Computed values

At the DD-r2SCANH level, NaRa2O6Br in Fm-3m (on the lattice of NaRa2O6I) shows a calculated band gap E_g of 3.71 eV.
At the HSE06 + SOC level, electrons in the conduction band of tetragonal Sr2Ca2Bi2O in I4/mmm shows a thermopower S with 1e+18 carriers/cm³ at 600 K of -415 μV K⁻¹, a thermopower S with 1e+19 carriers/cm³ at 600 K of -225 μV K⁻¹ and a thermopower S with 1e+20 carriers/cm³ at 600 K of -81 μV K⁻¹.
At the DFT-r2SCAN level, a neutral Y-on-In antisite in Y4In2O in I4/mmm (35-atom cell) shows a density of states within about 0.4 eV of the Fermi energy of 0.608 states/eV per atom.
According to r2SCAN+rVV10, triclinic PtAu2F8 in P-1 (for T = 300 K) has a κ_L of 1.8 W/mK, a phonon thermal conductivity of the isotopically pure crystal of 1.8 W/mK, a lattice thermal conductivity including grain-boundary scattering (100 nm grains) of 1.5 W/mK, a phononic thermal diffusivity of 0.70 mm²/s, an isochoric heat capacity per unit volume of 2.51 MJ/(m³ K) and a heat-capacity-weighted anharmonic phonon linewidth as a percentage of frequency of 4.2.